[r²SCAN] ScAgGe (space group P6̄2m): total magnetization = 0.00 μB per formula unit
[r²SCAN] CoNiSi₄ (space group R3̄m): net magnetic moment = 0.00 μB/formula unit
[HSE] MnPd₈ (space group I4/mmm): magnetic moment = 7.37 μB/formula unit
[r²SCAN] Ba₄Ta₂O₉ (space group P3̄c1): total spin moment = 0.00 μB per formula unit
[r²SCAN] Hf5TiC6 (space group P-3m1): net moment = 0.00 μB/formula unit
[r²SCAN] Au₂Ga₂Sb (space group P6₃/mmc): total magnetic moment = 0.00 μB per formula unit
[rev-vdW-DF2] Hf₂SbTe (space group P6̄m2): total magnetic moment = 0.00 μB per formula unit
[r²SCAN] Ba₂Sr₃O₅ (space group P3̄m1): magnetic moment per formula unit = 0.00 μB
[r²SCAN] CeIr₃B (space group Pm3̄m): magnetic moment = 0.21 μB per formula unit
[HSE06+D3] CsNaMg(CO₃)₂ (space group R3̄): net moment = 0.00 μB/formula unit
[HSE] AgRh₅Co₆Al₄ (space group Cm) (remark: another spin order may be lower): total magnetic moment = 13.17 μB per formula unit
[r²SCAN+SOC] WCoIr (space group Imm2) (remark: another spin order may be lower): net moment per formula unit = 1.33 μB
[r²SCAN] Ca₃Rh₄Ge₄ (space group I4̄3m): total spin moment per formula unit = 0.00 μB
[GGA-PBEsol] KNbO3 (space group Pnma): magnetic moment per formula unit = 0.00 μB
[r²SCANh] Cs₂Li₂TiS₄ (space group C222): net magnetic moment = 0.00 μB per formula unit
[r²SCAN] Li₃CrU₂S₆ (space group P1̄): magnetic moment = 9.0 μB per formula unit